According to DFT (LDA), zinc-blende SiGe in F-43m has a unit cell volume of 164.7 Å³ and a number of formula units Z of 4.